[BLYP] CsCeCdSe3 in Cmcm, orthorhombic: cell volume = 905.0 Å³, number of atoms in the cell = 24
[r2SCAN+U] Rb2NaFeO4 in C2: cell volume V (16 atoms) = 282.6 Å³, volume per atom = 17.66 Å³
[r2SCAN] HfTiPd6 in P4/mmm, tetragonal: volume of the conventional unit cell (16 atoms) = 244.3 Å³
[r2SCAN+U+rVV10] CuCrO4 (copper(II) chromate) in P-1, triclinic: volume of the unit cell = 166.6 Å³, number of atoms in the cell = 12
[r2SCAN+D4] LiGaAsCl7 in P63mc: volume of the unit cell (20 atoms) = 560.6 Å³
[SevenNet-l3i5 (machine-learned potential)] CuAu-ordered silver indium selenide: volume of the conventional unit cell (4 atoms) = 116.2 Å³
[PBEsol] CsAuCl4 (cesium tetrachloroaurate) in C2/c, monoclinic: volume of the unit cell = 762.9 Å³, number of atoms in the cell = 24
[LDA] wurtzite boron phosphide: volume of the conventional unit cell (4 atoms) = 45.52 Å³, volume per atom = 11.38 Å³
[AM05] Mo5Ge3 in P63/mcm, hexagonal: volume of the unit cell = 238.4 Å³, number of atoms in the cell = 16, volume per atom = 14.90 Å³
[r2SCAN] Mo2CuZn2Ga in C2/m, monoclinic: cell volume V = 162.5 Å³, number of atoms in the cell = 12, volume per atom = 13.54 Å³
[r2SCAN] Sr4Ag3Sn in Pmm2, orthorhombic: cell volume V (8 atoms) = 260.6 Å³
[PBEsol+D3(BJ)] Al2TeSe4 in I4/m, tetragonal: unit cell volume = 332.7 Å³, number of atoms in the cell = 14
[r2SCAN] Cs2TeO4 (cesium tellurate) in Pnma, orthorhombic: unit cell volume = 668.9 Å³, number of formula units Z = 4
[r2SCAN] AuF in C2/m: cell volume = 285.8 Å³, number of formula units Z = 8
[HSE06] RbFeO3 in R-3m, rhombohedral: cell volume V (hexagonal axes, Z = 6) = 418.0 Å³, volume per atom = 13.93 Å³
[r2SCAN] Ti4NbN4 in I4/m, tetragonal: volume of the conventional unit cell = 191.9 Å³, number of atoms in the cell = 18
[PET-OMat-S (machine-learned potential)] LaO2 in Immm, orthorhombic: cell volume V = 200.4 Å³, number of formula units Z = 4
[optPBE-vdW] Mo3Ge in P4/mmm: volume of the conventional unit cell = 62.35 Å³, number of formula units Z = 1
[r2SCAN] ScCo2B2 in Imm2, orthorhombic: unit cell volume (10 atoms) = 102.1 Å³
[HSE06] Ba3V4O13 in C2/c, monoclinic: conventional cell volume (Z = 4) = 1371 Å³
[PET-MAD-S 1.6 (machine-learned potential)] Cs3F2Cl in P-3m1, trigonal: cell volume = 188.9 Å³, number of atoms in the cell = 6, volume per atom = 31.49 Å³
[MACE-MPA-0 (machine-learned potential)] CaZn2Sb2 in P-3m1, trigonal: volume of the conventional unit cell = 131.6 Å³, number of formula units Z = 1
[vdW-DF-cx] SbAsP2Se6 in P1, triclinic: unit cell volume (Z = 1) = 249.4 Å³
[PET-MAD-S 1.6 (machine-learned potential)] Zr4ZnGa in P4/mcc, tetragonal: unit cell volume (Z = 2) = 243.9 Å³
[PBEsol] PtNi2 in Cmcm, orthorhombic: unit cell volume = 144.8 Å³, number of formula units Z = 4
[r2SCAN+rVV10] Li2Ba2Zn15 in R-3m, rhombohedral: unit cell volume (hexagonal axes) = 987.8 Å³, number of atoms in the cell = 57
[rev-vdW-DF2] Ge3Te4 in R-3m, rhombohedral: unit cell volume (hexagonal axes) = 577.5 Å³, number of formula units Z = 3, volume per atom = 27.50 Å³
[PBEsol] ZnPbSe2 in P4/mmm: unit cell volume (Z = 1) = 95.36 Å³
[rigid-ion Morse (force field)] SnGeO4 in P2/c: unit cell volume (12 atoms) = 126.3 Å³
[r2SCAN+rVV10] NaSbN2 in R-3m: volume of the unit cell (hexagonal axes) = 148.2 Å³, number of formula units Z = 3
[PBEsol] WNi7 in Fm-3m, cubic: volume of the unit cell (Z = 4) = 351.8 Å³, volume per atom = 10.99 Å³
[PBE] rocksalt aluminum arsenide in Fm-3m, cubic: conventional cell volume = 149.9 Å³, number of formula units Z = 4, volume per atom = 18.74 Å³